| formula | symmetry | system | method | remark | result |
|---|---|---|---|---|---|
| Lu2W3O12 (lutetium tungstate) | C2/c | - | r2SCAN meta-GGA | - | single-crystal elastic constant C44 39.8 GPa; single-crystal elastic constant C55 35.5 GPa; single-crystal elastic constant C66 42.8 GPa; single-crystal elastic constant C15 4.3 GPa; single-crystal elastic constant C25 6.4 GPa; single-crystal elastic constant C35 -16.4 GPa |
| TlZrF5 | P21/c | - | r2SCAN meta-GGA | - | F_vib including zero-point energy at 50 K 45 meV per atom; F_vib including zero-point energy at 100 K 40 meV per atom; F_vib including zero-point energy at 200 K 23 meV per atom; F_vib including zero-point energy at 298 K -4 meV per atom; F_vib including zero-point energy at 600 K -127 meV per atom; F_vib including zero-point energy at 1000 K -347 meV per atom |
| Ta4Nb4Pd | I4/mmm | - | r2SCAN meta-GGA | - | shear modulus G 64.6 GPa; E 175 GPa; Poisson's ratio 0.35; density ρ 12.6 g/cm³; inverse volume compressibility 196 GPa; AU 0.03 |
| Fr2HfCl6 | P-3m1 | - | r2SCAN meta-GGA | - | ΔHf -2.30 eV atom⁻¹ |
| KY3F10 | Fm-3m | - | r2SCAN meta-GGA | - | highest infrared-active longitudinal optical mode frequency 556 1/cm |
| K3SbS4 (potassium thioantimonate) | Cmc2_1 | - | r2SCAN meta-GGA | - | non-SOC r2SCAN band gap 2.69 eV |
| Ba2WF8 | C2/m | - | r2SCAN+U | - | W atomic magnetic moment μ(W) 0.91 μ_B |
| Hf2Pd–AlN(10-10) interface | - | - | r2SCAN with HSE06 band edges | this method failed its lab check | barrier height ΦBn 2.66 eV; barrier height ΦBp 2.95 eV |
| Fe2C (diiron carbide) | I4/mcm | at p = 8 GPa | PET-OMat-S (machine-learned potential) | - | cell volume per atom 8.4 Å3/atom |
| MnBO3 | P21/m | - | r2SCAN+U | - | dNN(B–O) 1.37 Å; dNN(Mn–O) 1.89 Å |
| ferroelectric orthorhombic hafnium dioxide | - | Y substituting for Hf next to Si substituting for Hf | PBE0 | the host may rearrange around Si_Hf–Y_Hf(+1) | (+/0) level relative to the valence band maximum 1.04 eV |
| LiRhS4 | P2_1/c | 600 K | r2SCAN meta-GGA | - | frequency below which phonons contribute 50% of κL 88 1/cm; frequency below which phonons contribute 90% of κL 174 1/cm |